Computed values

formula; symmetry; functional; ab-plane effective electron mass [m0]; effective electron mass in the c direction [m0]
ordered PbI₁.₅Br₀.₅; P6₃mc, hexagonal; r2SCAN+rVV10; 0.34; 5.2